Computed values

When Cu3Au-type PdAu₃ is calculated with SCAN, the cell volume is 65.84 Å³ and the number of atoms in the cell is 4.

We ran EAM (force field) on Zr₄Al [I4/m, no. 87] and found that its unit-cell volume is 225.7 Å³ and its number of formula units Z is 2.

When Mg14ZnFeO16 [P4/mmm] is calculated with r²SCAN+U, the volume of the unit cell (Z = 1) is 300.5 Å³.

We ran r²SCAN+rVV10 on FeNbTe [F4̄3m, no. 216] and found that its conventional cell volume (Z = 4) is 208.7 Å³.

When bismuth(III) selenide [P3̄m1, no. 164] is calculated with rev-vdW-DF2, the unit cell volume (Z = 1) is 148.9 Å³.

When Cd5S2Te3 [I-4m2] is calculated with GGA-PBEsol, the volume of the unit cell is 600.9 Å³ and the number of formula units Z is 2.

When ordered Ga₀.₇₅Al₀.₂₅P₀.₅Sb₀.₅ [P3m1, no. 156] is calculated with HSE, the volume of the unit cell is 195.9 Å³ and the number of atoms in the cell is 8.

When Y₂ScInN₄ [P4mm, no. 99] is calculated with GGA-PBEsol, the unit-cell volume is 105.3 Å³, the number of formula units Z is 1 and the volume per atom is 13.17 Å³.